Computed values

TiZnSn₆ (P3) was studied in r2SCAN meta-GGA, where its magnetic moment per atom equals 0.02 Bohr magnetons per atom. Within r2SCAN+rVV10 with HSE06 band edges, a trigonal BiPO₄(0001)/trigonal Ge₂As₂Te₅(0001) junction is found to have a valence band offset of the film with respect to the substrate of -2.79 eV. Within r2SCAN+U, Li2CoSiO4 (Pna21) (at 300 K) is found to have a phonon frequency below which 50% of the heat is carried of 69 1/cm and a phonon frequency below which 90% of the heat is carried of 119 1/cm. Within r2SCAN meta-GGA, Y₁₀Al₃Bi₃ (P6̄2m) is found to have an atomic volume of 28.4 Å3/atom.